DFT results

- EuCuSb in P6₃/mmc: DFT (r2SCAN) rms displacement at 298 K (Eu, c) 0.096 Å, rms displacement at 298 K (Eu, perpendicular to c) 0.099 Å, rms displacement at 298 K (Cu, c) 0.146 Å, rms displacement at 298 K (Cu, perpendicular to c) 0.093 Å, rms displacement at 298 K (Sb, c) 0.109 Å, rms displacement at 298 K (Sb, perpendicular to c) 0.080 Å
- HfCu₄Al₈(100) slab in I4/mmm: DFT (r2SCAN) (remark: on the HfAl4 side of (100), nearest to Al and Hf, at a higher saddle than the lowest, with the bond at 1.23 Å) transition-state energy for splitting N2 in r2SCAN 0.568 eV
- Sr2Ru3O8 in C2/m, double counting: fixed, bands: r2scan, kelvin: 600: r2SCAN+DMFT at 600 K with a fixed double counting magnetic ions' share of the states at the poorer edge of the gap by DMFT, taken as 0 if there is no gap or a wide band sets it 0.00 %
- Cs2CeY2S6 in C2/m: r2SCAN+rVV10 field gradient Vzz (Cs) -13.2 ×10²¹ V/m², field gradient's asymmetry (Cs) 0.03, quadrupole coupling size (Cs) 1.09 MHz, highest NQR line (Cs) 0.234 MHz, field gradient Vzz (Ce) 7.40 ×10²¹ V/m², field gradient's asymmetry (Ce) 0.03
- Zn2Cd2SeS3 in P1: DFT (r2SCAN) energy of formation -0.79 eV per atom
- Pb₂Zr₃O₈ in C2/m: DFT-PBEsol hole mass (harmonic mean over directions) 0.784 m_e, shear modulus (Hill average) 36.26 GPa, Young's modulus (Hill average) 95.22 GPa, highest zone-centre vibration of the computed cell 623.9 cm⁻¹, Poisson's ratio (Hill average) 0.313, longitudinal speed of sound in a polycrystal 4.468 km/s
- BaMg₂Zn in Cmcm: DFT (r2SCAN) states at the Fermi level 0.61 per eV per atom
- Sc₆YGaO₁₂ in R3̄: HSE06+BSE binding energy of the lowest direct exciton 0.813 eV, energy of the lowest bright exciton 5.422 eV, refractive index at 589 nm with excitons 2.133
- SmTiO₃Cl in C2/m: DFT (r2SCAN) hole mass (at 12° from a) 2.4 m_e, hole mass (along b) 5.5 m_e, hole mass (at 12° from the normal to the ab plane) 7.3 m_e
- Na2PbHgCl6 in R3, -0.75% uniaxial strain along [1-100]: DFT-PBEsol (remark: without LO-TO splitting) top optical phonon 239 cm⁻¹
- a-GeSbSe (atomic ratio Ge:Sb:Se = 29:20:51): r2SCAN with HSE06's shift (remark: a learned potential made the glass) refractive index at 1550 nm 3.569
- CaPtSn2 in Cmcm: DFT (r2SCAN) permittivity at 633 nm (ε1) 3.6, permittivity at 633 nm (ε2) 19